DFT results

compound & symmetry & functional & remark & magnetic moment per formula unit [μB] \\
\hline
LaVO4 & P21/c & HSE06+D3 & - & 0.00 \\
C$_{14}$H$_{16}$Cu$_{2}$N$_{8}$S$_{4}$ & P$\bar{1}$, triclinic & rVV10 & other calculations of this phase find no net moment & 2.00 \\
Fe3Ni2 & Pmna & r2SCAN meta-GGA & - & 9.79 \\
Ba$_{3}$Ni$_{17}$Ga$_{10}$ & R$\bar{3}$m, rhombohedral & r2SCAN meta-GGA & - & 0.00 \\
Li2Ni5TiO8 & Immm & r2SCAN meta-GGA & the magnetic order is undecided & 2.00 \\
Fe$_{2}$Ni$_{2}$Tl & R$\bar{3}$m, rhombohedral & DFT-LDA & another spin order may be lower & 6.59 \\
CoAg & P-6m2 & DFT (PBEsol) & another spin order may be lower & 1.73 \\
Ni15AlSn4 & P4/mmm & r2SCAN meta-GGA & - & 1.48 \\
NbMnSb & P4/nmm, tetragonal & r2SCAN meta-GGA & - & 0.00 \\
Ti$_{2}$NbCN$_{2}$ & R3m, rhombohedral & r2SCAN meta-GGA & - & 0.00 \\
Pd3Pb2S2 & C2/c & r2SCAN meta-GGA & - & 0.00 \\
Mg2Zr & P-3m1 & r2SCAN meta-GGA & - & 0.00 \\
KSnI$_{3}$ & R$\bar{3}$, rhombohedral & r2SCAN meta-GGA & - & 0.00 \\
Ti$_{3}$MoN$_{5}$ & C2/m, monoclinic & r2SCAN meta-GGA & - & 0.00 \\
SiTe$_{2}$ & I2$_{1}$3, cubic & r2SCAN+rVV10 & - & 0.00 \\
Zr$_{3}$MnAl$_{3}$Ge$_{2}$ & P$\bar{6}$2m, hexagonal & r2SCAN meta-GGA & - & 0.00 \\
FeZrTe & F-43m & HSEsol & - & 0.00 \\
Lu$_{3}$Zn$_{2}$F$_{13}$ & C2/m, monoclinic & DFT (PBE) & - & 0.00 \\
Cr$_{23}$C$_{6}$ & Fm$\bar{3}$m, cubic & vdW-DF-cx & - & 0.00 \\
LuPdGe & P$\bar{6}$2m, hexagonal & r2SCAN meta-GGA & - & 0.00 \\
Cs2KAlAs2 & Immm & r2SCAN+rVV10 & - & 0.00 \\
Cd$_{2}$FeClBr$_{5}$ & P3m1, trigonal & r2SCAN meta-GGA & another spin order may be lower & 4.00 \\
XA-type Fe$_{2}$CoSi & - & DFT (PBE) & - & 5.0 \\
FeCoPt$_{2}$ & I4/mmm, tetragonal & DFT (PBEsol) & - & 5.49 \\
Nb$_{7}$Ge$_{3}$ & P6$_{3}$/mmc, hexagonal & r2SCAN meta-GGA & - & 0.00 \\
Ni$_{9}$PdPt$_{2}$ & P4/mmm, tetragonal & r2SCAN meta-GGA & - & 8.45 \\
Be$_{6}$P$_{3}$N & P1, triclinic & r2SCAN meta-GGA & - & 0.00 \\
MnTe$_{2}$ & P$\bar{3}$m1, trigonal & rVV10 & - & 3.09 \\
Co$_3$HoB$_2$ & P6/mmm & HSE06 hybrid DFT & other calculations of this phase find no net moment & 5.18 \\
BaNi$_{2}$MnO$_{6}$ & P312, trigonal & r2SCAN meta-GGA & - & 0.00 \\
LiMnVO$_{4}$ & Cmcm, orthorhombic & r2SCAN meta-GGA & - & 0.00 \\
CaFePdGe2 & I-4m2 & r2SCAN meta-GGA & - & 0.00 \\